DFT results

formula	symmetry	system	functional	remark	result
GeTa$_2$SbS$_4$	P-3m1	-	vdW-DF3-opt2	-	total magnetic moment per atom 0.00 μ_B/atom
C$_{14}$H$_{12}$ClIN$_2$O$_4$	P-1	-	r2SCAN+rVV10	-	volume 10.9 Å³ per atom
LaBi2	Cmmm	-	r2SCAN-L	-	density of electronic states g(E) within roughly 0.2 eV on either side of the Fermi level 0.507 states/eV per atom
Cr2N	P-31m	-	LAK	in its own antiferromagnetic order	total magnetic moment per atom 0.00 μ_B/atom
rhombohedral Al$_4$C$_3$	R-3m	Al antisite on the C site (AlC), site 3a at 0 0 0	r2SCAN with HSE06 band edges	further charges may be stable	transition level ε(+/3+) measured from the VBM 0.58 eV; transition level ε(+/3+) measured down from the CBM 1.58 eV; transition level ε(0/+) measured from the VBM 0.78 eV; transition level ε(0/+) measured down from the CBM 1.38 eV; transition level ε(-/0) measured from the VBM 1.13 eV; transition level ε(-/0) measured down from the CBM 1.03 eV
ordered NiGe$_{0.75}$Si$_{0.25}$	P2$_1$/m	-	r²SCAN	-	shortest Ni–Si bond length 2.26 Å; shortest Ni–Ge bond length 2.32 Å
MgNaFr$_2$F$_6$	Fm-3m	-	r²SCAN	-	shortest Mg–F bond length 2.01 Å; shortest Na–F bond length 2.37 Å; shortest Fr–F bond length 3.10 Å
AuYbSi	Imm2	-	r²SCAN	-	zz component of the Si electric-field-gradient tensor in its principal axis system 2.36 ×10²¹ V/m²; EFG asymmetry (Si) 0.01
In$_2$ZnPt$_9$	P4/mmm	neutral In antisite on the Pt site (InPt) (site 3 of 4), 24-atom cell	rVV10	-	density of electronic states g(E) within roughly 0.4 eV on either side of the Fermi level 0.592 states/eV per atom
GaP/Al0.5625Ga0.4375P on GaP(001)	-	-	HSE06 + spin-orbit coupling	-	conduction band step from GaP to Al$_{0.5625}$Ga$_{0.4375}$P -0.338 eV; valence band step from Al$_{0.5625}$Ga$_{0.4375}$P to GaP 0.331 eV; theoretical E$_g$(GaP) 2.22 eV; theoretical E$_g$(Al$_{0.5625}$Ga$_{0.4375}$P) 2.21 eV
Mg2ZnO3	P-3m1	-	r²SCAN	-	elastic shear modulus 104 GPa; Young modulus 261 GPa; Poisson's ratio 0.25; density 4.75 g/cm^3; bulk modulus of elasticity 175 GPa; A^U 0.46
Nb$_6$O	C2/m	F dopant on an O site (FO), 1 in 4	GGA-PBEsol	-	substitution energy 2.41 eV